K2UBr5 in Pnma was studied in r2SCAN+U, where its on-site magnetic moment m_U equals 2.80 Bohr magnetons.
Within DFT-r2SCAN, Hf3Al2 in P42/mnm is found to have a single-crystal elastic constant C11 of 212 GPa, a single-crystal elastic constant C12 of 68.5 GPa, a single-crystal elastic constant C13 of 90.7 GPa, a single-crystal elastic constant C33 of 178 GPa, a single-crystal elastic constant C44 of 96.2 GPa and a single-crystal elastic constant C66 of 82.8 GPa.
As on the Si site in γ-Y2Si2O7 in P21/c, No. 14 (optimal growth conditions for forming the defect) was studied in r2SCAN with HSE06 band edges, where its formation energy in the +1 charge state with the Fermi level at the valence band maximum equals -2.20 eV, its formation energy in the 0 charge state with the Fermi level at the valence band maximum equals 1.94 eV, its formation energy in the -1 charge state with the Fermi level at the valence band maximum equals 5.38 eV, its formation energy in the -2 charge state with the Fermi level at the valence band maximum equals 11.68 eV and its formation energy in the -3 charge state with the Fermi level at the valence band maximum equals 16.93 eV.
Holes in Bi2CaF12 in P-1, No. 2 was studied in r2SCAN with spin–orbit coupling (remark: The holes are so heavy that they may hop rather than move in bands, which the calculation assumes), where its absolute Seebeck coefficient S(T = 300 K) at doping level N = 1e+18 cm⁻³ equals 868 uV/K, its absolute Seebeck coefficient S(T = 300 K) at doping level N = 1e+19 cm⁻³ equals 670 uV/K, its absolute Seebeck coefficient S(T = 300 K) at doping level N = 1e+20 cm⁻³ equals 472 uV/K and its absolute Seebeck coefficient S(T = 300 K) at doping level N = 1e+21 cm⁻³ equals 275 uV/K.
Within r2SCAN+D3(BJ), VWMo2S6Se2 in P1 is found to have a volumetric mass density of 5.914 g/cm3, an average nearest-neighbor distance of 2.386 Å, a lattice parameter a of 6.365 Å, a lattice parameter b of 6.428 Å, a length of lattice vector c of 6.428 Å and a mean separation ⟨d⟩ between tungsten and its 6 closest neighbors of 2.430 Å.
Within r2SCAN+rVV10, CuAsS2 in Pnma, No. 62 is found to have a vibrational free energy at 50 K of 36 meV/atom, a vibrational free energy at 100 K of 32 meV/atom, a vibrational free energy at 200 K of 13 meV/atom, a vibrational free energy at 298 K of -15 meV/atom, a vibrational free energy at 600 K of -144 meV/atom and a vibrational free energy at 1000 K of -374 meV/atom.
Within r2SCAN with HSE06 band edges, S on the N site in TaSr2N3 in Cmc21, No. 36 (Wyckoff position 8b at (0.14, 0.2, 0.53), most favourable chemical potential limit for the defect) (remark: further charges may be stable) is found to have a defect formation energy with E_F halfway between the VBM and CBM of 1.49 eV.
Within DFT-r2SCAN, Zn4MgY5 in P4/mmm, No. 123 is found to have a CIELAB lightness L* of 77, an a* value of -2, a color parameter b* of 2 and a CIE 1976 a,b chroma of 2.
the In0.0625Ga0.9375As0.4375P0.5625/InGaP (In fraction 0.75) heterojunction, (001) orientation, at the in-plane lattice constant of GaAs was studied in HSE06 with spin–orbit coupling, where its CBO (In0.75Ga0.25P − In0.0625Ga0.9375As0.4375P0.5625) equals -0.285 eV, its VBO (In0.0625Ga0.9375As0.4375P0.5625 − In0.75Ga0.25P) equals 0.199 eV, its calculated band gap E_g of In0.0625Ga0.9375As0.4375P0.5625 equals 1.701 eV and its calculated band gap E_g of In0.75Ga0.25P equals 1.615 eV.
BaRh2O6 in P-31m was studied in DFT-r2SCAN, where its electric field gradient V_zz at O equals -7.05 ×10²¹ V/m², its asymmetry parameter η of the O EFG tensor equals 0.32, its absolute value of eQV_zz/h at the oxygen nucleus equals 4.37 MHz and its highest ν_NQR(O) equals 1.28 MHz.
Within r2SCAN with spin–orbit coupling, ZnBa2SbN in P21/m, No. 11 (remark: The undoped crystal's own electrons and holes change the coefficient by 10 μV/K or more up to 10¹⁸ per cm³ at 600 K and up to 10¹⁹ at 900 K, and the second set's often at heavier doping and lower temperature too. Those values hang on the gap, and on giving electrons and holes the same relaxation time. r2SCAN usually makes a gap too narrow. HSE06 gives these bands a gap of 0.96 eV) is found to have a Seebeck coeff. (intrinsic, 3rd most conductive direction, 300 K) of -123 uV/K, a Seebeck coeff. (intrinsic, 3rd most conductive direction, 600 K) of -182 uV/K and a Seebeck coeff. (intrinsic, 3rd most conductive direction, 900 K) of -186 uV/K.
Within DFT-r2SCAN, TaGe2 in P4/nmm, No. 129 is found to have a lattice parameter a of 3.546 Å, a length of lattice vector c of 8.063 Å, a volumetric mass density of 10.69 g/cm3 and an average nearest-neighbor distance of 2.665 Å. Experiment gives TaGe2 (CrSi2 type, P6222) a density of 11.392 g/cm³ (X-ray density).
Ge-I was studied in r2SCAN with spin–orbit coupling (remark: The undoped crystal's own electrons and holes change the coefficient by 10 μV/K or more up to 10¹⁹ per cm³ at 600 K and up to 10¹⁹ at 900 K, and the second set's often at heavier doping and lower temperature too. Those values, of which some even have their sign reversed, hang on the gap, and on giving electrons and holes the same relaxation time. r2SCAN usually makes a gap too narrow. HSE06 gives these bands a gap of 0.69 eV), where its undoped Seebeck coefficient at 300 K in the density-of-states scattering model equals -470 uV/K, its undoped Seebeck coefficient at 600 K in the density-of-states scattering model equals -228 uV/K and its undoped Seebeck coefficient at 900 K in the density-of-states scattering model equals -151 uV/K.
Within DFT-r2SCAN, the (0001) surface plane of RhSc6Te2 in P-62m, No. 189 (Sc3Rh termination above Sc3Te2) is found to have an E_vac − E_F of 3.36 eV.
Pd7MgSb2 in I4/mmm, No. 139 was studied in DFT-r2SCAN (remark: metallic, and in good metals electrons carry most of the heat), where its B/G equals 3.26, its speed of sound (longitudinal) equals 4.48 km s⁻¹, its transverse elastic wave velocity v_t equals 2.09 km s⁻¹, its Debye velocity equals 2.36 km s⁻¹, its θ_D equals 270 K and its theoretical minimum κ_L equals 0.71 W/m-K.
Co2NdSi2 in I4/mmm, No. 139 was studied in DFT-r2SCAN, where its electric field gradient V_zz at Co equals -4.46 ×10²¹ V/m², its asymmetry parameter η of the Co EFG tensor equals 0.00, its absolute value of eQV_zz/h at the cobalt nucleus equals 45.3 MHz, its highest ν_NQR(Co) equals 9.71 MHz, its electric field gradient V_zz at Si equals 2.91 ×10²¹ V/m² and its asymmetry parameter η of the Si EFG tensor equals 0.00.
Within DFT-r2SCAN, In2Sc3N5 in R-3m, No. 166 is found to have a formation enthalpy of -1.26 eV per atom.
Sn2Ir2Ba in P4/nmm, No. 129 was studied in r2SCAN+rVV10, where its shear modulus G equals 38 GPa and its E equals 101 GPa.
Within PET-MAD-S 1.6 (machine-learned potential), Ta3W2Mo3 in Imm2 (+1% biaxial strain in the (010) plane, other dimensions held) is found to have a strain energy E_s of 4.203 meV/atom and a mean in-plane stress (negative in compression) of 4.047 GPa.
Within DFT-r2SCAN, PtRh2Mg3Y3 in P-62m, No. 189 is found to have a bulk modulus of 87 GPa.
Within r2SCAN shifted to the HSE06 gap, IrSr3NaO6 in R-3c, No. 167 is found to have a calculated energy difference ΔE (absorption onset minus band gap) of 0.05 eV, a lowest photon energy with direct absorption coefficient α_dir ≥ 10 μm⁻¹ of 1.44 eV and a limiting efficiency of a 0.5-micrometre-thick solar cell based on the direct absorption spectrum of 30.2 %.
Within DFT-r2SCAN, ScBi2O4F in P4/mmm, No. 123 is found to have an absolute value of eQV_zz/h at the scandium nucleus of 1.54 MHz, a highest ν_NQR(Sc) of 0.331 MHz, an electric field gradient V_zz at O of -5.06 ×10²¹ V/m², an asymmetry parameter η of the O EFG tensor of 0.70, an absolute value of eQV_zz/h at the oxygen nucleus of 3.13 MHz and a highest ν_NQR(O) of 0.870 MHz.
Within DFT-r2SCAN, Co3Sc2Si4 in Cmce, No. 64 is found to have a worst-axis ρ_0λ of 25.3 ×10⁻¹⁶ Ω m².
RbNa2PO4 in I-42m was studied in DFT-r2SCAN, where its hull distance equals 2 meV/atom, its E_coh equals 4.57 eV per atom and its volumetric mass density equals 3.24 g/cm3.
Within DFT-r2SCAN, G-phase Co16Ti6Si7 is found to have an average QTAIM atomic volume of Ti of 10.8 Å3, an average QTAIM atomic volume of Co of 12.1 Å3 and an average QTAIM atomic volume of Si of 11.5 Å3.
Within DFT-r2SCAN, Mg3CaSi3O10 in P-1, No. 2 is found to have a hull distance of 59 meV/atom, an E_coh of 6.01 eV per atom and a volumetric mass density of 3.28 g/cm3.
Al6ScBN8 in P3m1, No. 156 was studied in HSE06+BSE, where its binding energy of the lowest Q = 0 exciton equals 0.514 eV, its lowest dipole-allowed exciton energy equals 3.665 eV and its refractive index at 589 nm including excitonic effects equals 2.354.
Within r2SCAN shifted to the HSE06 gap, double perovskite RuPr2LiO6 is found to have a refractive index n (λ → ∞) of 2.30, an ε_∞ of 5.27, an optical constant n at 589 nm of 2.43, a Δn (long-wavelength limit) of 0.058, a double refraction for 589 nm light of 0.089 and a lowest photon energy with direct absorption coefficient α_dir ≥ 1 μm⁻¹ of 2.83 eV.
Ba6Te5S in C2/m was studied in r2SCAN+rVV10, where its constant-volume specific heat (Cv, 298 K) equals 0.197 J g⁻¹ K⁻¹.
Within DFT-r2SCAN, Pt3ZnO6 in Cmmm, No. 65 is found to have a single-crystal elastic constant C11 of 360 GPa, a single-crystal elastic constant C12 of 162 GPa, a single-crystal elastic constant C13 of 136 GPa, a single-crystal elastic constant C22 of 367 GPa, a single-crystal elastic constant C23 of 154 GPa and a single-crystal elastic constant C33 of 359 GPa.
Ba5Sb4 in Cmce, No. 64 was studied in HSE06 with spin–orbit coupling, where its a-axis electrical conductivity per relaxation time σ/τ of the undoped material at 600 K equals 0.0016 ×10¹⁸ per Ω m s, its a-axis electrical conductivity per relaxation time σ/τ of the undoped material at 900 K equals 0.019 ×10¹⁸ per Ω m s, its undoped electrical conductivity over relaxation time along the b axis at 600 K equals 0.016 ×10¹⁸ per Ω m s, its undoped electrical conductivity over relaxation time along the b axis at 900 K equals 0.22 ×10¹⁸ per Ω m s, its undoped electrical conductivity over relaxation time along the c axis at 600 K equals 0.023 ×10¹⁸ per Ω m s and its undoped electrical conductivity over relaxation time along the c axis at 900 K equals 0.33 ×10¹⁸ per Ω m s.
Ga2Cu2SeS3 in C2, No. 5 was studied in DFT-r2SCAN, where its ε_∞ equals 7.87, its ionic part of the relative permittivity equals 2.39, its n equals 2.81, its birefringence Δn equals 0.028, its sub-gap reflectivity R equals 0.225 and its clamped-ion polarisability equals 25.7 Å³ per formula unit.